DFT results

1. La2Pd3Ga4Al in P-4m2, No. 115: r2SCAN unit cell volume 197.7 Å³, number of atoms in the cell 10
2. Y2AuO4 in I4/mmm, No. 139: WC unit-cell volume 187.8 Å³, number of formula units Z 2, volume per atom 13.41 Å³
3. Zr13Pd10Cu3Sn13 in P1, No. 1: r2SCAN volume of the conventional unit cell (78 atoms) 1645 Å³, volume per atom 21.09 Å³
4. Ca3Ni2O5 in Immm: r2SCAN+rVV10 unit-cell volume 232.1 Å³, number of atoms in the cell 20, volume per atom 11.61 Å³
5. ScRu2As2 in I4/mmm, No. 139: r2SCAN cell volume V 167.1 Å³, number of atoms in the cell 10, volume per atom 16.71 Å³
6. Ag5In3 in Cmmm, No. 65: r2SCAN unit cell volume (16 atoms) 308.0 Å³
7. Zr3MoRu2Si3 in Amm2, No. 38: r2SCAN unit cell volume (Z = 2) 289.8 Å³
8. PN2F5 in P1, No. 1: rVV10 cell volume V (8 atoms) 127.1 Å³
9. RhIr2Sn4 in R-3m, No. 166: r2SCAN unit cell volume (hexagonal axes, Z = 3) 425.5 Å³
10. cubic Laves phase NpOs2: PBEsol unit-cell volume (Z = 8) 412.0 Å³, volume per atom 17.17 Å³
11. HfTi5In2 in Cmmm, No. 65: PET-OMAD-S (machine-learned potential) volume of the unit cell 289.9 Å³, number of formula units Z 2
12. Ti4Ag3Au5 in I4mm, No. 107: r2SCAN unit-cell volume 414.4 Å³, number of atoms in the cell 24
13. ε-iron monosilicide: PBEsol volume of the unit cell (Z = 4) 86.03 Å³
14. HfPd in Pm-3m, No. 221: r2SCAN unit cell volume (2 atoms) 35.97 Å³
15. Gd(SH)S in R-3m: r2SCAN+rVV10 unit cell volume (hexagonal axes, Z = 6) 499.4 Å³, volume per atom 20.81 Å³
16. Ce7Ni3 in P63mc, No. 186: vdW-DF-cx (remark: it relaxed far from the starting structure) cell volume 444.2 Å³, number of formula units Z 2
17. TaNbSb2 in Cc: PET-OMat-S+D3(BJ) (machine-learned potential) cell volume V 665.1 Å³, number of atoms in the cell 32
18. WSiC2 in R3m, No. 160: PET-OMAD-S (machine-learned potential) conventional cell volume (hexagonal axes) 138.0 Å³, number of formula units Z 3
19. CaMg2Al2 in Cm, No. 8: PBEsol unit cell volume (20 atoms) 480.8 Å³
20. GaAlAsSb in Pmm2: r2SCAN volume of the unit cell (4 atoms) 103.7 Å³
21. In3GaP4 in Cm, No. 8: PET-OMAD-S (machine-learned potential) volume of the conventional unit cell 384.3 Å³, number of formula units Z 2
22. PbGe in F-43m, No. 216: PW91 unit cell volume 270.4 Å³, number of atoms in the cell 8
23. InGa3P3Sb in P3m1, No. 156: MS1 cell volume (8 atoms) 191.4 Å³
24. HgO in P3221: SevenNet-0+D3(BJ) (machine-learned potential) unit-cell volume (Z = 3) 100.4 Å³
25. thallium antimony ditelluride in P-1, No. 2: r2SCAN+rVV10 unit cell volume 540.3 Å³, number of formula units Z 4
26. KYZr2O6 in Amm2, No. 38: MACE-MPA-0+D3(BJ) (machine-learned potential) unit cell volume (Z = 2) 288.5 Å³
27. ScZr3N3 in Pm-3m, No. 221: r2SCAN unit cell volume 94.99 Å³, number of formula units Z 1
28. ordered Ge1.5Sn1.5N4 in R-3m, No. 166: PBEsol unit cell volume (hexagonal axes, 42 atoms) 492.2 Å³
29. Ge2Sc4Se3Te5 in R3m: rev-vdW-DF2 unit cell volume (hexagonal axes) 1127 Å³, number of formula units Z 3
30. La2Ag2SiSn in P3m1: PET-OMAD-S (machine-learned potential) unit cell volume (6 atoms) 142.9 Å³
31. CoNiBr4 in C2/m, No. 12: rev-vdW-DF2 conventional cell volume (Z = 2) 279.5 Å³, volume per atom 23.29 Å³
32. Mg4Cu in I4/m, No. 87: r2SCAN cell volume V (Z = 2) 194.4 Å³, volume per atom 19.44 Å³